Calculated properties

With r²SCAN, we obtain for KBaVO3(SeO3) (Pbcm, No. 57) a unit cell volume of 699.2 Å³ and a number of atoms in the cell of 40.

With HSE, we obtain for CdZnGe2O6 (P-3) a unit cell volume of 213.8 Å³ and a number of formula units Z of 2.

Calculations on TiMnIrGa (I-4m2, No. 119) with r²SCAN yield a unit cell volume of 115.4 Å³ and a number of formula units Z of 2.

With r²SCAN, we obtain for Cs2MgF4 (I4/mmm, No. 139) a unit cell volume (Z = 2) of 257.5 Å³.

Calculations on Nb2MoSe4Te2 (P3m1, No. 156) with r2SCAN+rVV10 yield a unit cell volume of 218.5 Å³ and a number of atoms in the cell of 9.

With PET-OMat-S (machine-learned potential), we obtain for LaAgGa2Al (I-4m2, No. 119) a unit cell volume of 208.1 Å³, a number of atoms in the cell of 10 and a volume per atom of 20.81 Å³.

With r²SCAN, we obtain for GaSi3C3N (Amm2, No. 38) a unit cell volume (16 atoms) of 168.2 Å³.

With GGA-PBEsol, we obtain for Sc3Hf3MnTeSe (P-6, No. 174) a unit cell volume of 176.3 Å³ and a number of atoms in the cell of 9.